DFT results

DFT-LDA gives monoclinic Hg₄SeSTe₂ [C2] a unit-cell volume of 478.5 Å³, a number of formula units Z of 2 and a volume per atom of 29.91 Å³. r²SCAN gives FeCo2Ni [R3m] a unit-cell volume (hexagonal axes, Z = 3) of 131.7 Å³ and a volume per atom of 10.98 Å³. GGA-PBEsol gives cubic Li₂RbSb [Fm-3m] a unit-cell volume of 392.7 Å³ and a number of atoms in the cell of 16. vdW-DF3-opt1 gives orthorhombic MoNb₂Hf [Immm] a unit-cell volume of 142.2 Å³ and a number of atoms in the cell of 8. r²SCAN gives rhombohedral Cu₂AuIr [R3m] a unit-cell volume (hexagonal axes, Z = 3) of 166.7 Å³. rigid-ion Morse (force field) gives monoclinic Zn₇MgO₈ [Pm] a unit-cell volume of 186.9 Å³ and a number of formula units Z of 1. AM05 gives orthorhombic Ag₁₀SiGe [Imm2] a unit-cell volume (24 atoms) of 398.7 Å³ and a volume per atom of 16.61 Å³. r²SCAN+rVV10 predicts that triclinic Nb₂I₅Br₃ [P1] has a unit-cell volume (10 atoms) of 340.2 Å³ and a volume per atom of 34.02 Å³. r²SCAN+rVV10 gives rhombohedral Ag₃Co₂ [R-3m] a unit-cell volume (hexagonal axes, 15 atoms) of 221.1 Å³ and a volume per atom of 14.74 Å³. r²SCAN+rVV10 gives monoclinic Bi₁₇RhMg₁₈BaNa₁₇ [Cm] a unit-cell volume (Z = 2) of 3066 Å³. TM predicts that rock-salt GaN [Fm-3m] has a unit-cell volume of 76.25 Å³ and a number of atoms in the cell of 8. PET-OMAD-S (machine-learned potential) gives cubic HgSr₃F₈ [Pm-3m] a unit-cell volume of 185.5 Å³ and a number of atoms in the cell of 12. r²SCAN gives monoclinic Cd₃LiCsO₄ [Cm] a unit-cell volume (54 atoms) of 864.5 Å³. r²SCAN predicts that orthorhombic NiNb₃Si₂ [Pnma] has a unit-cell volume (24 atoms) of 366.7 Å³. r²SCAN gives orthorhombic IrCo₆Fe₅ [Cmmm] a unit-cell volume (24 atoms) of 281.3 Å³ and a volume per atom of 11.72 Å³. vdW-DF3-opt2 predicts that tetragonal NbK₃O₈ [I-42m] has a unit-cell volume (Z = 2) of 353.8 Å³.